Calculated properties

| Crystal | Symmetry | Case | measured | Theory | Result |
|---|---|---|---|---|---|
| YPd2 | Cmcm | - | - | r2SCAN | energy above the convex hull 68 meV atom⁻¹; cohesive energy 4.95 eV/atom; N(EF) 0.37 per eV per atom; unrenormalized Sommerfeld coefficient γ0 2.64 mJ/(mol K²); calculated density 8.90 g/cc |
| Co2MnSe4 | No. 12 | - | - | r2SCAN | molar heat capacity at constant volume at 50 K 44.1 J/(mol K); molar heat capacity at constant volume at 100 K 107.8 J/(mol K); molar heat capacity at constant volume at 200 K 152.6 J/(mol K); molar heat capacity at constant volume at 298 K 163.8 J/(mol K); molar heat capacity at constant volume at 600 K 172.2 J/(mol K); molar heat capacity at constant volume at 1000 K 173.6 J/(mol K) |
| LaPaPt2Ge2 | No. 164 | - | - | r2SCAN | energy above the convex hull 0.0 meV atom⁻¹; cohesive energy 6.00 eV/atom; N(EF) 0.35 per eV per atom; unrenormalized Sommerfeld coefficient γ0 4.92 mJ/(mol K²); calculated density 11.58 g/cc; heat of formation with spin-orbit effects included -1.106 eV/atom |
| CdGa2SnAs4 | No. 121 | - | - | r²SCAN+rVV10 | molar heat capacity at constant volume at 50 K 65.6 J/(mol K); molar heat capacity at constant volume at 100 K 128.0 J/(mol K); molar heat capacity at constant volume at 200 K 175.2 J/(mol K); molar heat capacity at constant volume at 298 K 188.0 J/(mol K); molar heat capacity at constant volume at 600 K 196.8 J/(mol K); molar heat capacity at constant volume at 1000 K 198.4 J/(mol K) |
| BaCoGa6 | No. 123 | under 15 GPa | - | PBEsol+DMFT | electronic specific-heat coefficient γ 8.784 mJ/(mol K²) |
| Te2O5 | P21 | - | standard entropy 132.7 J/(mol K) (298 K) | r2SCAN | phonon contribution to the entropy (T = 50 K) 9.8 J/(mol K); phonon contribution to the entropy (T = 100 K) 33.6 J/(mol K); phonon contribution to the entropy (T = 200 K) 86.1 J/(mol K); phonon contribution to the entropy (T = 298 K) 132.3 J/(mol K); phonon contribution to the entropy (T = 600 K) 234.5 J/(mol K); phonon contribution to the entropy (T = 1000 K) 319.2 J/(mol K) |
| SrAg4As2 | P42/mnm | - | - | r2SCAN | energy above the convex hull 7 meV atom⁻¹; cohesive energy 3.12 eV/atom; N(EF) 0.16 per eV per atom; unrenormalized Sommerfeld coefficient γ0 2.59 mJ/(mol K²); calculated density 7.70 g/cc |
| AuAsO3 | No. 12 | - | - | r2SCAN | phonon contribution to the entropy (T = 50 K) 11.0 J/(mol K); phonon contribution to the entropy (T = 100 K) 30.0 J/(mol K); phonon contribution to the entropy (T = 200 K) 67.0 J/(mol K); phonon contribution to the entropy (T = 298 K) 99.5 J/(mol K); phonon contribution to the entropy (T = 600 K) 172.5 J/(mol K); phonon contribution to the entropy (T = 1000 K) 232.5 J/(mol K) |
| Mg3InGa3 | No. 12 | - | - | r2SCAN | energy above the convex hull 114 meV atom⁻¹; cohesive energy 2.34 eV/atom; N(EF) 0.37 per eV per atom; unrenormalized Sommerfeld coefficient γ0 6.02 mJ/(mol K²); calculated density 4.46 g/cc |
| Ca4PtO6 | No. 167 | - | - | r²SCAN, harmonic, at constant volume | lattice specific heat at 298 K in the harmonic approximation (r2SCAN) 222 J/(mol K) |
| K2NaSbO4 | No. 13 | - | - | r²SCAN, harmonic | r2SCAN ratio of the top to the bottom of the first phonon gap (1 if gapless) 1; vibrational zero-point energy at the r²SCAN level 54.9 meV atom⁻¹; r2SCAN vibrational entropy at 298 K 186.4 J/(mol K) |
| MnPt9Zn2 | No. 123 | - | - | r2SCAN | energy above the convex hull 0.0 meV atom⁻¹; cohesive energy 5.19 eV/atom; N(EF) 0.77 per eV per atom; unrenormalized Sommerfeld coefficient γ0 21.7 mJ/(mol K²); calculated density 18.13 g/cc; heat of formation with spin-orbit effects included -0.394 eV/atom |
| perovskite KZnF3 | No. 221 | element: F | - | r²SCAN, harmonic | r2SCAN ratio of the top to the bottom of the first phonon gap (1 if gapless) 1.06; vibrational zero-point energy at the r²SCAN level 39.9 meV atom⁻¹; r2SCAN vibrational entropy at 298 K 144.5 J/(mol K); mean vibrational frequency of the fluorine atoms calculated with r2SCAN 248.3 cm^-1; average force constant of the F atoms from the r2SCAN meta-GGA 88 N/m; single-axis r.m.s. atomic displacement √⟨u²⟩ of F at T = 0 K (r2SCAN meta-GGA) 0.069 angstrom |
| CeCr2Al20 | No. 227 | - | - | r2SCAN | phonon contribution to the entropy (T = 50 K) 25 J/(mol K); phonon contribution to the entropy (T = 100 K) 133 J/(mol K); phonon contribution to the entropy (T = 200 K) 380 J/(mol K); phonon contribution to the entropy (T = 298 K) 573 J/(mol K); phonon contribution to the entropy (T = 600 K) 948 J/(mol K); phonon contribution to the entropy (T = 1000 K) 1235 J/(mol K) |
| Sr2Pd4Ga3Sb | No. 115 | - | - | r2SCAN | energy above the convex hull 99 meV atom⁻¹; cohesive energy 3.87 eV/atom; N(EF) 0.37 per eV per atom; unrenormalized Sommerfeld coefficient γ0 8.7 mJ/(mol K²); calculated density 7.45 g/cc; heat of formation with spin-orbit effects included -0.759 eV/atom |
| WZnAl2 | No. 139 | - | - | r2SCAN | energy above the convex hull 0.0 meV atom⁻¹; cohesive energy 4.31 eV/atom; N(EF) 0.07 per eV per atom; unrenormalized Sommerfeld coefficient γ0 0.60 mJ/(mol K²); calculated density 8.63 g/cc; heat of formation with spin-orbit effects included -0.140 eV/atom |